Mn-Ni-Au compound MnNi₂Au in P4/mmm by r²SCAN → nearest neighbours (Mn–Ni) 2.63 Å, nearest neighbours (Ni–Au) 2.63 Å